formula & space group & theory & r2SCAN resistivity of a square wire of width 8 nm at 300 K [μΩ·cm] \\
\hline
Ag3Au3In & Cm & r²SCAN & 15.0 \\